With HSE06, we obtain for Cl on the S site (Cl_S) in AuKS5 (Ibam, no. 72) (Wyckoff 8j, x = 0.07, y = 0.16, z = 0) a (+1/0) defect level above the top of the valence band of 0.73 eV, a (+1/0) defect level below the bottom of the conduction band of 1.88 eV, a (0/−1) defect level above the top of the valence band of 1.84 eV and a (0/−1) defect level below the bottom of the conduction band of 0.78 eV.